First-principles data

- americium(IV) oxide (P4$_{2}$/mnm, No. 136): AM05+U (remark: doubtful: it includes the strain energy of another functional's geometry) E − E$_{fluorite}$ 93.72 meV atom⁻¹